DFT results

At the r2SCAN+rVV10 with HSE06 band edges level, the C_As defect in K2LiInAs2 (Cmce) (Wyck. 8e, frac. coords 0.25 0.4 0.25, defect's lowest-energy growth limit) shows an E_form at the VBM (q = +1) of 3.29 eV, an E_form at the VBM (q = 0) of 3.35 eV and an E_form at the VBM (q = -1) of 4.05 eV.
According to hybrid DFT (HSE06), BaAg(SeO3)2 (C2/c) has a calculated smallest direct band-gap energy E_g,dir of 1.49 eV.
At the r2SCAN+U level, Bi2CrPaO6 (P1) shows an absolute value of the spin moment μ_S at the Cr site (SOC included) of 2.62 μB.
At the r2SCAN+rVV10 level, C10H8F3NO (P-1) shows a nearest-neighbour bond length d(C–H) of 1.08 Å, a nearest-neighbour bond length d(C–O) of 1.22 Å, a nearest-neighbour bond length d(C–F) of 1.33 Å, a nearest-neighbour bond length d(C–N) of 1.34 Å and a closest C–C contact distance of 1.38 Å.
At the DFT (r2SCAN) level, Ir4InSb12 (Im-3) shows an Ir 5d contribution to N(E_F) in states per eV per Ir atom of 0.29, an In 5s contribution to N(E_F) in states per eV per In atom of 0.025, an In 5p contribution to N(E_F) in states per eV per In atom of 1.24, a Sb 5s contribution to N(E_F) in states per eV per Sb atom of 0.074 and a Sb 5p contribution to N(E_F) in states per eV per Sb atom of 0.20.
At the r2SCAN+rVV10 level, GeS (I4/m) shows a ΔE_f of -0.18 eV per atom. As measured, GeS (orthorhombic, Pnma) has a formation enthalpy of -69 kJ/mol, or -0.358 eV/atom.
At the DFT (r2SCAN) level, Rb2Ca2Si3O9 (Pc) shows a calculated energy band gap of 4.77 eV.
According to r2SCAN+rVV10 with HSE06 band edges, interstitial O in Pb2Ti3O8 (C2/m) (in the growth that favours it most) (remark: further charges may be stable) has an E_form at the VBM (q = 0) of 2.07 eV and an E_form at the VBM (q = -2) of 3.71 eV.
According to r2SCAN+rVV10, sodium metathioborate (R-3c) has a ΔE_f of -0.91 eV per atom.
According to DFT (r2SCAN), LiCa4Ag3 (Pmm2) has a ρλ product along the least favorable axis of 19.6 ×10⁻¹⁶ Ω m².
According to DFT (r2SCAN), Cu4In2Sn (Cmcm) has a theoretical density of 8.42 g/cm^3, an E_hull (compound itself excluded from the hull) of 17 meV/atom, an E_coh of 3.39 eV per atom and a DOS(E_F) of 0.27 per eV per atom.
At the DFT (r2SCAN) level, ordered AgAlSe0.5S1.5 (C2) (remark: signs depend on the cell's orientation) shows an electro-optical coefficient r63 of 1.02 pm/V and an electro-optical coefficient r22 of 0.16 pm/V.
At the DFT (r2SCAN) level, MgAlO(PO4) (P21/c) shows a ΔE_f of -2.95 eV per atom. As measured, MgAlO(PO4) (phase not stated) has a formation enthalpy of -2394 kJ/mol.
At the DFT (r2SCAN) level, Tm5Ni2Pd (I4/mcm) shows a shear modulus G of 11 GPa and an elastic modulus (E) of 30 GPa.
At the SevenNet-0 (machine-learned potential) level, Nb2Co2Al (Immm) shows a V/N of 14.7 Å³ per atom.
At the r2SCAN with HSE06's shift level, melt-quenched amorphous 67.5ZnO–20.5In2O3–11.9Al2O3 (mol%) (remark: a learned potential made the glass) shows a refractive index at 633 nm of 2.003.
At the DFT (r2SCAN) level, La2MgRuO6 (R-3) shows a Pugh ratio (K/G) of 2.25, a v_l of 6.26 km/s, a transverse elastic wave velocity v_t of 3.30 km/s, a v_m of 3.69 km/s, a Debye temperature T_D of 477 K and a κ_min of 1.3 W/m-K.
According to hybrid DFT (HSE06), a BeSnAsP(010) slab (Cc) (P-terminated, with Be beneath, from the bulk band edges) has a surface electron affinity (EA) of 4.01 eV.
At the r2SCAN+rVV10 level, AgXeF9 (I4/m) shows a DOS effective mass m_d* of the conduction band of 20 m₀, a conduction band effective density of states N_c at room temperature of 2.3e+21 cm⁻³, an E_CB2 − E_CB1 of 0.00 eV, an effective hole mass of 4.7 m₀, a hole DOS effective mass of 5.4 m₀ and a N_v at room temperature of 3.1e+20 cm⁻³.
According to DFT (r2SCAN), B2 ZrZn (wavelength: 633, thickness: 10) has a minimum plasma frequency over polarization directions of 2.04 eV, a ratio of the second-largest to the largest principal plasma energy of 1, a reflectivity R(λ = 633 nm) of 57 %, a −Re(ε)/Im(ε) at a wavelength of 633 nm of 0.00, a lightness index L* of 80 and an a* (CIE 1976 L*a*b*) of -3.
According to DFT (r2SCAN), Sr2AlZrO6 (Fm-3m) has a logarithmic volume derivative of the magnetic moment of 0.45 and a K of 165 GPa.
At the DFT (r2SCAN) level, VCr3 (Cmcm) shows an average Bader charge of V of 0.47 e and an average Bader charge of Cr of -0.16 e.
At the DFT (r2SCAN) level, MgZr4In5 (P4/mmm) shows a nearest-neighbour bond length d(Zr–In) of 3.12 Å, a closest In–In contact distance of 3.15 Å and a closest Mg–Mg contact distance of 3.15 Å.
At the r2SCAN+rVV10 level, Ge4P3 (R-3m) (remark: metallic, and in good metals electrons carry most of the heat) shows a Pugh ratio (K/G) of 1.59, a v_l of 5.01 km/s, a transverse elastic wave velocity v_t of 2.93 km/s, a v_m of 3.25 km/s, a Debye temperature T_D of 370 K and a κ_min of 0.88 W/m-K.